DFT results

* GaPd2ZnSr in I-4m2, tetragonal: r2SCAN meta-GGA (remark: doubtful) intraband plasma energy for polarisation parallel to the c axis 4.173 eV, ρ0 × λ (∥ c) 20.49 10⁻¹⁶ Ω m²
* HfScN2 in R-3m, rhombohedral: GGA-PBEsol intraband plasma energy for polarisation parallel to the c axis 6.816 eV, ρ × λ (directional average) 10.24 10⁻¹⁶ Ω m², ρλ figure of merit for basal-plane transport 10.31 10⁻¹⁶ Ω m², ρ0 × λ (∥ c) 10.11 10⁻¹⁶ Ω m², E − E(P4/mmm) 4.62 meV/atom, Voigt-Reuss-Hill Poisson ratio ν_VRH 0.200